At the r2SCAN+U and HSE06 level, rhombohedral Cr2NiO6Ti (space group No. 146) (remark: signs depend on the cell's orientation) shows a piezoelectric coefficient d11 of 0.6 pC/N, a piezoelectric coefficient d14 of 2.2 pC/N, a piezoelectric coefficient d15 of -5.6 pC/N, a piezoelectric coefficient d22 of -1.3 pC/N, a piezoelectric coefficient d31 of -0.5 pC/N and a piezoelectric coefficient d33 of -0.1 pC/N.

According to r²SCAN, monoclinic HgS2Zn (space group No. 8) (remark: signs depend on the cell's orientation) has a piezoelectric coefficient d31 of 1.2 pC/N, a piezoelectric coefficient d32 of -4.4 pC/N, a piezoelectric coefficient d33 of 2.7 pC/N and a piezoelectric coefficient d35 of -8.5 pC/N.

According to r2SCAN+rVV10 and r2SCAN, rhombohedral Ag3SSe3Ta (space group No. 160) (remark: signs depend on the cell's orientation) has a piezoelectric coefficient d15 of 4.8 pC/N, a piezoelectric coefficient d22 of 3.5 pC/N, a piezoelectric coefficient d31 of 2.6 pC/N and a piezoelectric coefficient d33 of -5.0 pC/N.

According to r²SCAN, tetragonal copper(I) sulfide (remark: signs depend on the cell's orientation) has a piezoelectric coefficient d14 of -1.8 pC/N.

At the r2SCAN and PBEsol+U level, cubic CoCr4GaS8 (space group No. 216) (remark: signs depend on the cell's orientation) shows a piezoelectric coefficient d14 of -4.0 pC/N.

According to r2SCAN and HSE06, triclinic CuMg2O6Te (space group No. 1) (remark: signs depend on the cell's orientation) has a piezoelectric coefficient d21 of 2.3 pC/N, a piezoelectric coefficient d22 of -4.6 pC/N, a piezoelectric coefficient d23 of -1.6 pC/N, a piezoelectric coefficient d24 of 11.3 pC/N, a piezoelectric coefficient d25 of -2.8 pC/N and a piezoelectric coefficient d26 of 0.7 pC/N.

According to PBEsol+U, trigonal CaCoO6Ru (space group No. 149) (remark: signs depend on the cell's orientation) has a piezoelectric coefficient d14 of -10.4 pC/N and a piezoelectric coefficient d22 of -6.1 pC/N.